Calculated properties

spline MEAM (force field) gives Ta in Im-3m (-0.5% biaxial strain in the (001) plane) an energy difference ΔE with respect to the unstrained lattice of 0.679 meV atom⁻¹ and a mean biaxial stress (tension positive) of -1.187 GPa. DFT (PBEsol) predicts that Al2InGa3Sb6 in P31m (biaxially strained by +2.4% in the (0001) plane, cell otherwise fixed) has an energy difference ΔE with respect to the unstrained lattice of 12.30 meV atom⁻¹ and a mean biaxial stress (tension positive) of 2.676 GPa. Stillinger-Weber (force field) gives CdZnSSe in Pmm2 (-0.8% axial strain in the [001] direction) an energy difference ΔE with respect to the unstrained lattice of 0.359 meV atom⁻¹ and a uniaxial stress σ (positive in tension) of -0.604 GPa. PET-MAD-S 1.6 (machine-learned potential) predicts that B3 BeS (+0.8% axial strain in the [111] direction) has an energy difference ΔE with respect to the unstrained lattice of 0.592 meV atom⁻¹ and a uniaxial stress σ (positive in tension) of 1.606 GPa. PET-OMat-S (machine-learned potential) predicts that Li3As in P63/mmc (+3% uniaxial strain along [0001], other dimensions held) has an energy difference ΔE with respect to the unstrained lattice of 3.922 meV atom⁻¹ and a uniaxial stress σ (positive in tension) of 2.431 GPa. PET-OMAD-S (machine-learned potential) gives Pb3ZrSn2O9 in Pmm2 (+1% biaxial strain in the (001) plane) an energy difference ΔE with respect to the unstrained lattice of 2.061 meV atom⁻¹ and a mean biaxial stress (tension positive) of 2.345 GPa. DFT (PBEsol) predicts that Ba2N in R-3m (+3% biaxial strain in the (0001) plane) (remark: doubtful) has an energy difference ΔE with respect to the unstrained lattice of 10.88 meV atom⁻¹. DFT (PBEsol) predicts that CsO in Immm (-1.2% equibiaxial strain in (001)) has an energy difference ΔE with respect to the unstrained lattice of 1.474 meV atom⁻¹ and a mean biaxial stress (tension positive) of -0.637 GPa.